## In3NO3 (R-3m)
PET-OMAD-S (machine-learned potential) results
unit cell volume (hexagonal axes): 576.9 Å³
number of atoms in the cell: 42

## Cd4S3Se (R3m, #160)
Stillinger-Weber (force field) results
cell volume V (hexagonal axes): 612.6 Å³
number of formula units Z: 3

## Li3Cu (Pmm2, #25)
r²SCAN results
remark: doubtful: two programs disagree under PBEsol
unit cell volume: 59.80 Å³
number of formula units Z: 1

## Au2S (Pn-3m, #224)
B3LYP results
volume of the conventional unit cell (6 atoms): 157.6 Å³